rhombohedral LaCuO₃
functional: hybrid DFT (HSE06)
volume of the conventional unit cell (hexagonal axes, Z = 6): 343.2 Å³

wolframite-type InVO4 in P2/c
functional: DFT-PBEsol
volume of the conventional unit cell: 131.7 Å³
number of atoms in the cell: 12
volume per atom: 10.97 Å³

Pd2Te in Cmc21
functional: DFT (r2SCAN)
volume of the conventional unit cell: 445.9 Å³
number of formula units Z: 8
volume per atom: 18.58 Å³

KSr₇Mg₁₆O₂₄ in Cm
functional: PBE0
volume of the conventional unit cell: 1178 Å³
number of atoms in the cell: 96
volume per atom: 12.27 Å³